CrMoN2 (P-3m1, trigonal) by PBEsol => conventional cell volume (Z = 1) 35.47 Å³
ZrTa3C4 (I4/mmm) by GAM => unit cell volume 180.7 Å³, number of formula units Z 2
Mg6ZrO8 (Fm-3m) by PBEsol => unit-cell volume 630.2 Å³, number of atoms in the cell 60
RuRhGaGe2 (Pcca) by r2SCAN => unit cell volume 305.0 Å³, number of formula units Z 4, volume per atom 15.25 Å³
MgSiO3 (Pbcn) by r2SCAN => cell volume (Z = 8) 430.0 Å³
ScSbSe2S (Pnma) by r2SCAN+rVV10 => cell volume V (20 atoms) 504.8 Å³
LuCrSe3 (R3c, rhombohedral) by r2SCAN+rVV10 => cell volume V (hexagonal axes) 692.4 Å³, number of formula units Z 6, volume per atom 23.08 Å³
Sr2CaS3 (P-3m1, trigonal) by PET-OMAD-S (machine-learned potential) => conventional cell volume 150.8 Å³, number of atoms in the cell 6, volume per atom 25.13 Å³
SnAgGe (F-43m, cubic) by PET-OMAD-S (machine-learned potential) => volume of the unit cell (Z = 4) 266.7 Å³
YInSe2 (R3m, rhombohedral) by PET-OMat-S (machine-learned potential) => cell volume V (hexagonal axes) 349.1 Å³, number of atoms in the cell 12
ZrTiNi4Si4 (Cmmm, orthorhombic) by HSE06 => cell volume 262.2 Å³, number of formula units Z 2
antiperovskite Sc3InN by r2SCAN => unit cell volume 88.40 Å³, number of formula units Z 1
AlGa2As3 (Cmc21, orthorhombic) by PBEsol => cell volume V 551.9 Å³, number of formula units Z 4
KNa2Th2Mg4P4N2Cl (I4/mmm) by r2SCAN+rVV10 => cell volume V 671.0 Å³, number of atoms in the cell 32
Zn2O (Pm, monoclinic) by r2SCAN => volume of the conventional unit cell (Z = 26) 1019 Å³
Cd5Se4Te (C2/m, monoclinic) by PET-OMat-S (machine-learned potential) => unit cell volume 496.5 Å³, number of formula units Z 2